Simulation summary

## Tl2BiGaI6 (space group R3)
r2SCAN+rVV10 results
Tl 6s electron count per atom (filled states): 2.0
thallium 6s band centre (filled states only, valence band top at zero): -4.99 eV
Tl 6p electron count per atom (filled states): 0.9
Bi 6s electron count per atom (filled states): 2.0
bismuth 6s band centre (filled states only, valence band top at zero): -11.28 eV
Bi 6p electron count per atom (filled states): 2.3

## Sc6AuGa5 (space group Cmmm)
r²SCAN results
Sc 3d electron count per atom (filled states): 1.9
centre of gravity of the occupied Sc 3d states with respect to the Fermi energy: -2.08 eV
Au 5d electron count per atom (filled states): 9.6
centre of gravity of the occupied Au 5d states with respect to the Fermi energy: -5.21 eV
Ga 4s electron count per atom (filled states): 1.3
centre of gravity of the occupied Ga 4s states with respect to the Fermi energy: -6.72 eV

## Na2ZrGeSe4 (space group P2/m)
r²SCAN results
Zr 4d electron count per atom (filled states): 2.6
Ge 4s electron count per atom (filled states): 1.9
germanium 4s band centre (filled states only, valence band top at zero): -6.64 eV
Ge 4p electron count per atom (filled states): 1.9
Se 4p electron count per atom (filled states): 4.8
selenium 4p band centre (filled states only, valence band top at zero): -2.88 eV

## Ni2MnSe3 (space group P2_1/m)
r2SCAN+rVV10 results
Ni 3d electron count per atom (filled states): 8.7
centre of gravity of the occupied Ni 3d states with respect to the Fermi energy: -2.33 eV
Mn 3d electron count per atom (filled states): 5.5
centre of gravity of the occupied Mn 3d states with respect to the Fermi energy: -3.20 eV
Se 4p electron count per atom (filled states): 4.6
centre of gravity of the occupied Se 4p states with respect to the Fermi energy: -3.82 eV

## Sr2AcPaN4 (space group P2/m)
r²SCAN results
Pa 5f electron count per atom (filled states): 1.5
protactinium 5f band centre (filled states only, valence band top at zero): -1.26 eV
N 2p electron count per atom (filled states): 4.1
nitrogen 2p band centre (filled states only, valence band top at zero): -1.55 eV

## Ca6PbO8 (space group Fm-3m)
r²SCAN results
Pb 6s electron count per atom (filled states): 1.1
lead 6s band centre (filled states only, valence band top at zero): -6.60 eV
Pb 6p electron count per atom (filled states): 1.0
lead 6p band centre (filled states only, valence band top at zero): -2.74 eV
O 2p electron count per atom (filled states): 5.3
oxygen 2p band centre (filled states only, valence band top at zero): -1.23 eV

## CaRhIrSi2 (space group I-4m2)
r²SCAN results
Rh 4d electron count per atom (filled states): 8.5
centre of gravity of the occupied Rh 4d states with respect to the Fermi energy: -3.39 eV
Ir 5d electron count per atom (filled states): 8.2
centre of gravity of the occupied Ir 5d states with respect to the Fermi energy: -3.61 eV
Si 3p electron count per atom (filled states): 3.0
centre of gravity of the occupied Si 3p states with respect to the Fermi energy: -4.08 eV

## Li6Ac2O5(O2) (space group P-1)
r²SCAN results
Ac 6d electron count per atom (filled states): 1.2
actinium 6d band centre (filled states only, valence band top at zero): -1.93 eV
Ac 5f electron count per atom (filled states): 0.5
actinium 5f band centre (filled states only, valence band top at zero): -1.33 eV
O 2p electron count per atom (filled states): 4.9
oxygen 2p band centre (filled states only, valence band top at zero): -1.58 eV

## La6Pd2PtN (space group P21/c)
r²SCAN results
La 5d electron count per atom (filled states): 2.0
centre of gravity of the occupied La 5d states with respect to the Fermi energy: -1.92 eV
La 4f electron count per atom (filled states): 0.2
centre of gravity of the occupied La 4f states with respect to the Fermi energy: -2.13 eV
Pd 4d electron count per atom (filled states): 9.2
centre of gravity of the occupied Pd 4d states with respect to the Fermi energy: -3.32 eV

## Pd6AuIn (space group P-6m2)
r²SCAN results
Pd 4d electron count per atom (filled states): 9.4
centre of gravity of the occupied Pd 4d states with respect to the Fermi energy: -2.33 eV
Au 5d electron count per atom (filled states): 9.7
centre of gravity of the occupied Au 5d states with respect to the Fermi energy: -4.10 eV
In 5s electron count per atom (filled states): 1.1
centre of gravity of the occupied In 5s states with respect to the Fermi energy: -6.34 eV

## ErVB4 (space group Pbam)
r²SCAN results
Er 5d electron count per atom (filled states): 2.1
centre of gravity of the occupied Er 5d states with respect to the Fermi energy: -3.73 eV
V 3d electron count per atom (filled states): 3.8
centre of gravity of the occupied V 3d states with respect to the Fermi energy: -2.27 eV
B 2p electron count per atom (filled states): 2.5
centre of gravity of the occupied B 2p states with respect to the Fermi energy: -4.18 eV

## V3MoGa2C2 (space group P3m1)
r²SCAN results
Ga 4p electron count per atom (filled states): 2.2
centre of gravity of the occupied Ga 4p states with respect to the Fermi energy: -3.55 eV
C 2p electron count per atom (filled states): 3.2
centre of gravity of the occupied C 2p states with respect to the Fermi energy: -4.94 eV

## PbCPH6Br3 (space group Pm)
r2SCAN+rVV10 results
Pb 6s electron count per atom (filled states): 2.0
lead 6s band centre (filled states only, valence band top at zero): -7.10 eV
Pb 6p electron count per atom (filled states): 1.4
C 2p electron count per atom (filled states): 3.6
P 3p electron count per atom (filled states): 2.9
H 1s electron count per atom (filled states): 0.7

## Ti5NbRu4 (space group P4/mmm)
r²SCAN results
Ti 3d electron count per atom (filled states): 2.8
centre of gravity of the occupied Ti 3d states with respect to the Fermi energy: -2.39 eV
Nb 4d electron count per atom (filled states): 4.4
centre of gravity of the occupied Nb 4d states with respect to the Fermi energy: -1.77 eV
Ru 4d electron count per atom (filled states): 7.4
centre of gravity of the occupied Ru 4d states with respect to the Fermi energy: -2.96 eV

## ZnInGaTe2S2 (space group C2)
r2SCAN+rVV10 results
Zn 3d electron count per atom (filled states): 10
zinc 3d band centre (filled states only, valence band top at zero): -6.83 eV
In 5s electron count per atom (filled states): 1.0
indium 5s band centre (filled states only, valence band top at zero): -6.23 eV
In 5p electron count per atom (filled states): 1.6
Ga 4s electron count per atom (filled states): 1.0

## Ba2MnF6 (space group P-3m1)
r2SCAN+U results
Ba 5p electron count per atom (filled states): 5.9
barium 5p band centre (filled states only, valence band top at zero): -11.53 eV
Mn 3d electron count per atom (filled states): 5.2
manganese 3d band centre (filled states only, valence band top at zero): -1.81 eV
F 2p electron count per atom (filled states): 5.8
fluorine 2p band centre (filled states only, valence band top at zero): -4.05 eV

## Zr3TiMn8 (space group P3m1)
r²SCAN results
Zr 4d electron count per atom (filled states): 3.3
centre of gravity of the occupied Zr 4d states with respect to the Fermi energy: -1.71 eV
Ti 3d electron count per atom (filled states): 2.9
centre of gravity of the occupied Ti 3d states with respect to the Fermi energy: -1.22 eV
Mn 3d electron count per atom (filled states): 5.6
centre of gravity of the occupied Mn 3d states with respect to the Fermi energy: -2.80 eV

## La8CoIrAu2 (space group P2/m)
r²SCAN results
La 5d electron count per atom (filled states): 2.2
centre of gravity of the occupied La 5d states with respect to the Fermi energy: -1.51 eV
La 4f electron count per atom (filled states): 0.2
centre of gravity of the occupied La 4f states with respect to the Fermi energy: -1.67 eV
Co 3d electron count per atom (filled states): 7.9
centre of gravity of the occupied Co 3d states with respect to the Fermi energy: -1.80 eV

## Cs3Ag2I7 (space group I4/mmm)
r2SCAN+rVV10 results
Cs 5p electron count per atom (filled states): 6.0
centre of gravity of the occupied Cs 5p states with respect to the Fermi energy: -7.64 eV
Ag 4d electron count per atom (filled states): 9.7
centre of gravity of the occupied Ag 4d states with respect to the Fermi energy: -4.01 eV
I 5p electron count per atom (filled states): 5.5
centre of gravity of the occupied I 5p states with respect to the Fermi energy: -1.59 eV

## TlS3Br (space group P-1)
r2SCAN+rVV10 results
Tl 6s electron count per atom (filled states): 1.9
thallium 6s band centre (filled states only, valence band top at zero): -3.56 eV
Tl 6p electron count per atom (filled states): 0.9
S 3p electron count per atom (filled states): 4.0
Br 4p electron count per atom (filled states): 5.4
bromine 4p band centre (filled states only, valence band top at zero): -1.66 eV

## Zr2NiGeSi (space group C2/m)
r²SCAN results
Ge 4p electron count per atom (filled states): 3.0
centre of gravity of the occupied Ge 4p states with respect to the Fermi energy: -3.33 eV
Si 3p electron count per atom (filled states): 3.1
centre of gravity of the occupied Si 3p states with respect to the Fermi energy: -3.76 eV

## AlAsS4 (space group I-4)
r2SCAN+rVV10 results
Al 3p electron count per atom (filled states): 1.6
As 4s electron count per atom (filled states): 1.4
arsenic 4s band centre (filled states only, valence band top at zero): -12.63 eV
As 4p electron count per atom (filled states): 2.7
S 3p electron count per atom (filled states): 4.5
sulfur 3p band centre (filled states only, valence band top at zero): -2.08 eV

## KZn2NpCl8 (space group R-3)
r2SCAN+U results
K 3p electron count per atom (filled states): 6.0
potassium 3p band centre (filled states only, valence band top at zero): -13.08 eV
Zn 3d electron count per atom (filled states): 10
zinc 3d band centre (filled states only, valence band top at zero): -6.26 eV
Np 6d electron count per atom (filled states): 1.6
Np 5f electron count per atom (filled states): 4.2

## La3IrSb (space group Pnma)
r2SCAN+rVV10 results
La 5d electron count per atom (filled states): 2.1
centre of gravity of the occupied La 5d states with respect to the Fermi energy: -2.18 eV
La 4f electron count per atom (filled states): 0.2
centre of gravity of the occupied La 4f states with respect to the Fermi energy: -2.09 eV
Ir 5d electron count per atom (filled states): 8.0
centre of gravity of the occupied Ir 5d states with respect to the Fermi energy: -2.75 eV